DFT results

r2SCAN meta-GGA predicts that the (001) facet of tetragonal EuCo2As2 (No. 139) (outermost layer half a plane of Eu, subsurface As) has a tensile surface stress averaged over directions of 1.0 N/m.